LaZrSb in P4/nmm, 121Sb Mössbauer spectrum / r2SCAN+rVV10 / antimony isomer shift referenced to InSb: 1.82 mm/s / antimony nuclear quadrupole coupling e²Qq: -0.55 mm/s / electric field gradient V$_{zz}$ at Sb: 1.26 ×10²¹ V/m² / Sb quadrupolar asymmetry parameter η$_Q$: 0.00